Calculated properties

compound, symmetry, functional, remark, mobility of electrons from a full-matrix-element calculation [cm2/V·s]
BiLuO3, "R3c, rhombohedral", "full matrix elements in PBEsol, on HSE06's bands", not converged, 21